* Al3GaAs4 (P-43m): r2SCAN unit cell volume 182.9 Å³, number of formula units Z 1